V$_6$W$_5$Ir (space group Immm) was studied in PBEsol+DMFT at 600 K with a fixed double counting, where its magnetic ions' share of the states at the poorer edge of the gap by DMFT, taken as 0 if there is no gap or a wide band sets it equals 0.00 %.
AuSb$_2$H$_4$F$_{16}$ (space group P-1) was studied in r²SCAN+rVV10 shifted to the HSE06 gap, where its refractive index at 589 nm (at 18° from b) equals 1.46, its refractive index at 589 nm (at 24° from a) equals 1.50 and its refractive index at 589 nm (at 28° from c) equals 1.52.
Within r2SCAN, Ba$_2$Ag$_3$AlSn$_4$(112) (space group P-4m2) (outermost layer AgSn, subsurface Ba$_2$AgAlSn$_2$) is found to have a tensile surface stress averaged over directions of 0.5 N/m.
Within r²SCAN+rVV10, Y$_6$Ge$_2$BiTe$_3$ (space group C2/m) is found to have a volume of 28.4 Å³/atom.
Ag$_7$Au$_3$Sn (space group P3m1) was studied in r2SCAN, where its reflectance (450 nm) equals 60 %, its reflectance (550 nm) equals 78 %, its reflectance (633 nm) equals 81 % and its reflectance (650 nm) equals 82 %.
Within r²SCAN+rVV10, amorphous Si53Zr21La14P12 oxide (remark: a learned potential made the glass) is found to have an electronic dielectric constant of 2.87 and a static dielectric constant of 9.46.
Within HSE06, In on Cd's site next to interstitial H in zinc-blende CdTe (space group F-43m) is found to have a transition level above valence band (+2/0) of 0.76 eV and a transition level below conduction band (+2/0) of 0.75 eV.
Hf$_3$Co$_6$B$_3$Si$_2$Ge (space group Fmm2) (-1.5% isotropic strain within the (001) plane) was studied in HSE06, where its calculated band gap equals 0.00 eV.